DFT results

HgCd3S3Te [P3m1], on the lattice of HgZn3S3Te by r2SCAN → average nearest-neighbor distance ⟨dNN⟩ 2.445 Å, average distance from the Cd site to its 4 nearest neighbors 2.495 Å
Nb5SiAs2 (101) [I4/mcm], 11.4 Å slab by r2SCAN → average nearest-neighbor distance ⟨dNN⟩ 2.620 Å, height difference between the highest and lowest nuclei in the film 10.09 Å, shortest interatomic distance 2.541 Å
Ru5Zr4Sc (110) [P4/mmm], 9.1 Å slab by r2SCAN → average nearest-neighbor distance ⟨dNN⟩ 2.718 Å, height difference between the highest and lowest nuclei in the film 6.965 Å, shortest interatomic distance 2.617 Å
RuTa2Sc (010) [Immm], 9.0 Å slab by r2SCAN → average nearest-neighbor distance ⟨dNN⟩ 2.669 Å, height difference between the highest and lowest nuclei in the film 6.805 Å, shortest interatomic distance 2.590 Å
Mo5Nb2Ta (100) [I4/mmm], 9.0 Å slab by r2SCAN → average nearest-neighbor distance ⟨dNN⟩ 2.688 Å, height difference between the highest and lowest nuclei in the film 6.715 Å, shortest interatomic distance 2.613 Å
ZrHfSe2Te2 [P-3m1], same cell size and shape as HfTiSe2Te2 by rev-vdW-DF2 → average nearest-neighbor distance ⟨dNN⟩ 2.765 Å, average distance from the Zr site to its 6 nearest neighbors 2.686 Å
WUB4 [Cmmm], (001) plane strained biaxially by +3%, remaining dimensions unchanged by PBEsol → average nearest-neighbor distance ⟨dNN⟩ 2.030 Å, distance from uranium to the closest atom in its first coordination shell 2.695 Å, longest U bond length in the first coordination shell 3.200 Å
chromium diphosphide (100) [C2/m], 10.6 Å slab by r2SCAN → average nearest-neighbor distance ⟨dNN⟩ 2.304 Å, height difference between the highest and lowest nuclei in the film 8.919 Å, shortest interatomic distance 2.229 Å
NbFeGe2 [Pmmn], ↑↑↓↓ spin order by PBEsol → average nearest-neighbor distance ⟨dNN⟩ 2.541 Å
FePt6Pd [Pmm2], on the lattice of FeCo6Pd by PBEsol → average nearest-neighbor distance ⟨dNN⟩ 2.439 Å, average distance from the Pt site to its 12 nearest neighbors 2.517 Å
TaRh3 [P63/mmc], (0001) surface, 19.9 Å film by r2SCAN → average nearest-neighbor distance ⟨dNN⟩ 2.663 Å, height difference between the highest and lowest nuclei in the film 17.73 Å, shortest interatomic distance 2.601 Å
Mo2VTiO6 [R3], ε = +2% along [0001], all other strain components zero by r2SCAN (remark: doubtful) → average nearest-neighbor distance ⟨dNN⟩ 2.030 Å, distance from titanium to the closest atom in its first coordination shell 1.989 Å, longest Ti bond length in the first coordination shell 2.108 Å
GaNiYb (001) [Pnma], 14.7 Å slab by r2SCAN → average nearest-neighbor distance ⟨dNN⟩ 2.567 Å, height difference between the highest and lowest nuclei in the film 13.48 Å, shortest interatomic distance 2.359 Å
CuPSe [Pnma], same cell size and shape as CuPS by r2SCAN → average nearest-neighbor distance ⟨dNN⟩ 2.160 Å, average distance from the Se site to its 4 nearest neighbors 2.292 Å
ordered InP0.75Sb0.25 [Pmm2], same cell size and shape as In4As3Sb by r2SCAN → average nearest-neighbor distance ⟨dNN⟩ 2.659 Å, average distance from the P site to its 4 nearest neighbors 2.648 Å
WTa5 (010) [Cmmm], 6.9 Å slab by r2SCAN → average nearest-neighbor distance ⟨dNN⟩ 2.776 Å, height difference between the highest and lowest nuclei in the film 4.578 Å, shortest interatomic distance 2.740 Å
Al2In2PAs3 [R3m], +1.12% [1-100]/[11-20] shear strain by HSE06 → average nearest-neighbor distance ⟨dNN⟩ 2.493 Å, distance from arsenic to the closest atom in its first coordination shell 2.447 Å, longest As bond length in the first coordination shell 2.647 Å
γ-indium monoselenide [R3m], ultrathin sheet, 2-layer slab by HSE06+D3 → average nearest-neighbor distance ⟨dNN⟩ 2.640 Å, thickness excluding van der Waals radii 13.87 Å, average interlayer spacing 8.573 Å
Al4Co5Ti [P4/mmm], ε = +3% along [110], all other strain components zero by PBEsol → average nearest-neighbor distance ⟨dNN⟩ 2.463 Å, distance from aluminum to the closest atom in its first coordination shell 2.455 Å, longest Al bond length in the first coordination shell 2.920 Å
TaNbN2 [P-62m], (10-10) surface, 10.3 Å film by r2SCAN → average nearest-neighbor distance ⟨dNN⟩ 2.161 Å, height difference between the highest and lowest nuclei in the film 8.720 Å, shortest interatomic distance 2.035 Å
NiCo2RuSi8 [P4/mmm], (001) plane strained biaxially by +3%, remaining dimensions unchanged by r2SCAN → average nearest-neighbor distance ⟨dNN⟩ 2.366 Å, distance from nickel to the closest atom in its first coordination shell 2.405 Å, longest Ni bond length in the first coordination shell 2.405 Å
NiCoFe [Amm2], same cell size and shape as FePtNi by PBEsol → average nearest-neighbor distance ⟨dNN⟩ 2.549 Å, average distance from the Co site to its 12 nearest neighbors 2.595 Å
Ga2Rh [P4/mmm], same cell size and shape as CoGa2 by r2SCAN → average nearest-neighbor distance ⟨dNN⟩ 2.428 Å, average distance from the Rh site to its 10 nearest neighbors 2.468 Å
Zn5Sc4Sr, (110)-oriented slab, approximately 7 Å thick, indexed in the ordered unit cell, with Ca on the outermost Sr sites by PBEsol → average nearest-neighbor distance ⟨dNN⟩ 2.837 Å, thickness excluding van der Waals radii 5.668 Å, nearest-neighbour separation between a substitutional atom and the host film 3.253 Å